DFT results

r2SCAN run on BaSrMgSn [No. 216] finished: imaginary part of the interband dielectric function at 3 eV = 6.5, imaginary part of the interband dielectric function at 5 eV = 3.7
r²SCANh run on strontium thiogallate [No. 70] finished: E_f = -1.4 eV per atom
r2SCAN run on Y8SiSe4S3 [No. 166] finished: real relative permittivity (n² − k²) at 633 nm = -1.6, ε2 at 633 nm = 3.6
r2SCAN run on PdCuZnAl [No. 99] finished: B0 = 148 GPa
r²SCAN+U run on La3Cr2CmV2O12 [Pmm2] finished: shortest Cr–O bond length = 1.96 angstrom, shortest V–O bond length = 1.96 angstrom, shortest La–O bond length = 2.47 angstrom, nearest-neighbour distance d(Cm–O) = 2.48 angstrom
r2SCAN run on Cu4Mo5O17 [No. 2] finished: E_above_hull = 1 meV atom⁻¹, cohesive energy of the solid = 5.26 eV per atom, ρ_calc = 5.35 g/cm^3
r2SCAN run on MgGa2GeN4 [No. 121] finished: Vzz(Mg) = 1.01 ×10²¹ V/m², (Vxx − Vyy)/Vzz at the Mg site = 0.00, magnitude of the Mg quadrupole coupling constant = 4.86 MHz, highest ν_NQR(Mg) = 1.46 MHz, Vzz(Ga) = 1.27 ×10²¹ V/m², (Vxx − Vyy)/Vzz at the Ga site = 0.00
r2SCAN run on Sc4Se3S [Cmmm] finished: E_f = -1.9 eV per atom
r2SCAN run on YB2C2 [Pbam] finished: ρ_calc = 4.25 g/cm^3, energy relative to the most stable decomposition products = 33 meV atom⁻¹, cohesive energy of the solid = 6.85 eV per atom, density of states at the Fermi level = 0.19 per eV per atom
Tersoff (force field) run on ordered Si0.5Ge0.5 [No. 156] finished: lowest Γ-point phonon frequency excluding acoustic modes (imaginary reported as negative) = 71.62 cm^-1
r²SCAN+U run on Na3Mg2MoO6 [No. 12] finished: m*h,b = 7.5 m_e, hole band mass in a direction inclined at 6° to [100] = 15 m_e
r²SCAN+rVV10 run on indium vanadate (100) surface [No. 82] finished: surface energy γ = 0.3 J/m^2
PBEsol+DMFT at 600 K with a fixed double counting, paramagnetic run on Fe21Al2B6 [No. 225] finished: calculated paramagnetic-phase band gap from dynamical mean-field theory = 0.0 eV, highest DMFT-calculated instantaneous local moment along the quantization axis = 2.56 Bohr magnetons, largest long-lived local moment along one axis in paramagnetic DMFT = 2.20 Bohr magnetons
PBEsol+SOC run on rutile vanadium dioxide, +2.25% shear strain between [110] and [001] finished: magnetization M = 0.3 Bohr magnetons per atom
vdW-DF-C09 run on HfAlGe [No. 63] finished: calculated E_gap = 0.0 eV
r2SCAN run on Ba3Ga2Al4 [No. 12] finished: barium 5d density of states at the Fermi energy per eV per barium atom = 0.67, gallium 4s density of states at the Fermi energy per eV per gallium atom = 0.026, gallium 4p density of states at the Fermi energy per eV per gallium atom = 0.34, aluminum 3p density of states at the Fermi energy per eV per aluminum atom = 0.41
HSE06 run on BeCdGe2As4 [No. 82], +1% uniaxial strain along [001] finished: lowest Γ-point phonon frequency excluding acoustic modes (imaginary reported as negative) = 73.27 cm^-1
r2SCAN run on Fe7Co8Sn [I4/mmm] finished: elastic shear modulus = 108 GPa, Young's modulus of elasticity = 273 GPa
r2SCAN run on CaYIr2Al [Imm2] finished: Y 4d electron count per atom (filled states) = 2.0, yttrium 4d band centre (filled states only, Fermi level at zero) = -2.58 eV, Ir 5d electron count per atom (filled states) = 8.3, iridium 5d band centre (filled states only, Fermi level at zero) = -2.52 eV, Al 3p electron count per atom (filled states) = 2.2, aluminum 3p band centre (filled states only, Fermi level at zero) = -3.25 eV
r2SCAN run on RhAu2Zn6 [No. 12] finished: mean Rh Bader volume = 17.9 Å^3, mean Au Bader volume = 19.7 Å^3, mean Zn Bader volume = 12.2 Å^3
PET-OMat-S+D3(BJ) (machine-learned potential) run on Al6As5Sb [No. 156] (remark: without LO-TO splitting) finished: highest optical phonon frequency at Γ = 386 cm^-1
r2SCAN run on Sr2Cu2O5 [Pbam] finished: volume-normalised absorption cross-section of a small spherical particle in water over 400–700 nm = 45 μm²/μm³, volume-normalised absorption cross-section of a small spherical particle in water over 700–1350 nm = 9.2 μm²/μm³
r²SCAN+SOC run on indium(I) selenide [No. 63] finished: calculated E_gap = 0.0 eV
r2SCAN run on lanthanum borate [No. 62], at 600 K finished: lattice thermal conductivity (κl) along [100] = 2.2 W/(m·K), lattice thermal conductivity along [010] = 2.2 W/(m·K), lattice thermal conductivity κl in the c direction = 2.3 W/(m·K)